First-principles data

At the r2SCAN meta-GGA level, tetragonal PtPd₉Ni₂ (#123) shows a magnetisation of 0.38 T.
According to r2SCAN meta-GGA, cubic PdFe₁₅ (#221) has a lattice constant a of 5.765 Å.